Computed values

Within r²SCAN with HSE06 band edges, InP(110) with a LaCu₂ overlayer (remark: this method failed its lab check) is found to have an electron barrier of 0.21 eV and a hole barrier of 1.12 eV.
Within r²SCAN with HSE06 band edges, InGaAs₂(001) with a TiPt₈ overlayer (remark: this method failed its lab check) is found to have an electron barrier of -0.11 eV and a hole barrier of 0.63 eV.
Au(111) on Ge(111), coincidence cell 3 was studied in r²SCAN+rVV10 with HSE06 band edges (remark: this method failed a lab check: a barrier's change between two metals on one substrate), where its electron barrier equals 0.774 eV and its hole barrier equals -0.103 eV. Experimentally, Au on Ge has a Schottky barrier for electrons of 0.59 eV (300 K, n-type, highest reported value) and a Schottky barrier for holes of 0.07 eV (Fermi level above valence maximum at interface, from Schottky barrier data).
Within r²SCAN+rVV10 with HSE06 band edges, 1L MoS₂ contacted by Pt(110) (remark: this method failed a lab check: a barrier's change between two contacts, against spectra) is found to have an electron barrier of 0.871 eV and a hole barrier of 1.21 eV.